[r2SCAN+rVV10 with HSE06 band edges] In4AsP3 (P-43m), vacant arsenic site (VAs) (remark: further charges may be stable): zero phonon line (hole capture at charge -1) = 0.73 eV, relaxation energy (hole capture at charge -1) = 0.26 eV, mean phonon energy (hole capture at charge -1) = 16 meV, lower bound on the Huang Rhys factor (hole capture at charge -1) = 16.1, classical barrier to nonradiative capture (hole capture at charge -1) = 0.21 eV, emission peak if radiative (hole capture at charge -1) = 0.47 eV
[r2SCAN with HSE06 band edges] ZnAgPO4 (P21), nitrogen substitutional on oxygen (NO), 2a position with (x, y, z) = (0.23, 0.17, 0.68) (remark: further charges may be stable): zero phonon line (electron capture at charge 0) = 1.64 eV, relaxation energy (electron capture at charge 0) = 0.97 eV, mean phonon energy (electron capture at charge 0) = 77 meV, classical barrier to nonradiative capture (electron capture at charge 0) = 0.12 eV
[r2SCAN with HSE06 band edges] ZnGa3ON3 (P1), O vacancy, site 1a at 0.48 0.48 0.7 (remark: further charges may be stable): zero phonon line (electron capture at charge +2) = 1.68 eV, relaxation energy (electron capture at charge +2) = 0.90 eV, mean phonon energy (electron capture at charge +2) = 38 meV, lower bound on the Huang Rhys factor (electron capture at charge +2) = 23.9, classical barrier to nonradiative capture (electron capture at charge +2) = 0.17 eV, emission peak if radiative (electron capture at charge +2) = 0.79 eV
[r2SCAN with HSE06 band edges] GaBeCuSe3 (Cm), silicon substitutional on gallium (SiGa) (remark: further charges may be stable): zero phonon line (hole capture at charge -1) = 1.25 eV, relaxation energy (hole capture at charge -1) = 0.68 eV, mean phonon energy (hole capture at charge -1) = 15 meV, lower bound on the Huang Rhys factor (hole capture at charge -1) = 46.4, classical barrier to nonradiative capture (hole capture at charge -1) = 0.12 eV, emission peak if radiative (hole capture at charge -1) = 0.57 eV
[r2SCAN+rVV10 with HSE06 band edges] Ga2TeSe4 (I4/m), hydrogen interstitial (H_{i}): zero phonon line (hole capture at charge 0) = 1.34 eV, relaxation energy (hole capture at charge 0) = 0.59 eV, mean phonon energy (hole capture at charge 0) = 16 meV, lower bound on the Huang Rhys factor (hole capture at charge 0) = 38.1, classical barrier to nonradiative capture (hole capture at charge 0) = 0.23 eV, emission peak if radiative (hole capture at charge 0) = 0.74 eV
[r2SCAN with HSE06 band edges] CdRb2CsH5 (I4/mcm), cadmium self-interstitial (Cd_{i}) (remark: further charges may be stable): zero phonon line (hole capture at charge -2) = 3.19 eV, relaxation energy (hole capture at charge -2) = 1.06 eV, emission peak if radiative (hole capture at charge -2) = 2.12 eV, emission width at 300 K (hole capture at charge -2) = 0.64 eV
[r2SCAN with HSE06 band edges] RuNbSb half-Heusler, carbon substitutional on antimony (CSb): zero phonon line (electron capture at charge 0) = 0.55 eV, relaxation energy (electron capture at charge 0) = 0.27 eV, mean phonon energy (electron capture at charge 0) = 24 meV, lower bound on the Huang Rhys factor (electron capture at charge 0) = 11.4, classical barrier to nonradiative capture (electron capture at charge 0) = 0.07 eV
[r2SCAN with HSE06 band edges] alpha-quartz-type GaAsO4 (P3121), Ga on As's site: zero phonon line (hole capture at charge -2) = 3.25 eV, relaxation energy (hole capture at charge -2) = 0.82 eV, mean phonon energy (hole capture at charge -2) = 44 meV, lower bound on the Huang Rhys factor (hole capture at charge -2) = 18.8, classical barrier to nonradiative capture (hole capture at charge -2) = 1.80 eV, emission peak if radiative (hole capture at charge -2) = 2.43 eV
[r2SCAN+rVV10 with HSE06 band edges] CuYBaTe2Se (Cmcm), zirconium substitutional on yttrium (ZrY) (remark: further charges may be stable): zero phonon line (hole capture at charge 0) = 0.97 eV, relaxation energy (hole capture at charge 0) = 0.16 eV, emission peak if radiative (hole capture at charge 0) = 0.81 eV, emission width at 300 K (hole capture at charge 0) = 0.21 eV
[r2SCAN with HSE06 band edges] Rh2ZnO4 spinel, hydrogen interstitial (H_{i}): zero phonon line (hole capture at charge 0) = 1.93 eV, relaxation energy (hole capture at charge 0) = 0.49 eV, mean phonon energy (hole capture at charge 0) = 48 meV, lower bound on the Huang Rhys factor (hole capture at charge 0) = 10.3, classical barrier to nonradiative capture (hole capture at charge 0) = 1.06 eV, emission peak if radiative (hole capture at charge 0) = 1.44 eV
[r2SCAN with HSE06 band edges] MgZn2As2O8 (P21/c), hydrogen interstitial (H_{i}): zero phonon line (hole capture at charge -1) = 3.46 eV, relaxation energy (hole capture at charge -1) = 1.46 eV, mean phonon energy (hole capture at charge -1) = 54 meV, lower bound on the Huang Rhys factor (hole capture at charge -1) = 27.0, classical barrier to nonradiative capture (hole capture at charge -1) = 0.69 eV, emission peak if radiative (hole capture at charge -1) = 2.01 eV
[DD-RSH-CAM] B-Ta2O5, ruthenium interstitial (Ru_{i}) (remark: further charges may be stable): zero phonon line (hole capture at charge +2) = 2.89 eV, relaxation energy (hole capture at charge +2) = 1.07 eV, mean phonon energy (hole capture at charge +2) = 64 meV, lower bound on the Huang Rhys factor (hole capture at charge +2) = 16.7, classical barrier to nonradiative capture (hole capture at charge +2) = 0.78 eV, emission peak if radiative (hole capture at charge +2) = 1.82 eV
[DD-RSH-CAM] Al7BN8 (Cm), zirconium substitutional on aluminum (ZrAl), 4b site (0.34, 0.24, 0.17) (remark: further charges may be stable): zero phonon line (hole capture at charge 0) = 4.27 eV, relaxation energy (hole capture at charge 0) = 0.95 eV, mean phonon energy (hole capture at charge 0) = 87 meV, lower bound on the Huang Rhys factor (hole capture at charge 0) = 10.9, classical barrier to nonradiative capture (hole capture at charge 0) = 2.87 eV, emission peak if radiative (hole capture at charge 0) = 3.31 eV
[r2SCAN with HSE06 band edges] GaInZnO4 (R3m), beryllium substitutional on indium (BeIn) (remark: further charges may be stable): zero phonon line (electron capture at charge 0) = 2.03 eV, relaxation energy (electron capture at charge 0) = 1.00 eV, mean phonon energy (electron capture at charge 0) = 51 meV, lower bound on the Huang Rhys factor (electron capture at charge 0) = 19.6, classical barrier to nonradiative capture (electron capture at charge 0) = 0.26 eV, emission peak if radiative (electron capture at charge 0) = 1.03 eV
[HSE06 hybrid DFT] scheelite-type HfGeO4, niobium substitutional on hafnium (NbHf): zero phonon line (hole capture at charge 0) = 3.35 eV, relaxation energy (hole capture at charge 0) = 0.87 eV, mean phonon energy (hole capture at charge 0) = 73 meV, lower bound on the Huang Rhys factor (hole capture at charge 0) = 11.9, classical barrier to nonradiative capture (hole capture at charge 0) = 1.75 eV, emission peak if radiative (hole capture at charge 0) = 2.47 eV
[r2SCAN+rVV10 with HSE06 band edges] TlLiS (P4/nmm), thallium self-interstitial (Tl_{i}) (remark: further charges may be stable): zero phonon line (hole capture at charge -1) = 1.26 eV, relaxation energy (hole capture at charge -1) = 0.27 eV, mean phonon energy (hole capture at charge -1) = 16 meV, lower bound on the Huang Rhys factor (hole capture at charge -1) = 16.3, classical barrier to nonradiative capture (hole capture at charge -1) = 0.93 eV, emission peak if radiative (hole capture at charge -1) = 1.00 eV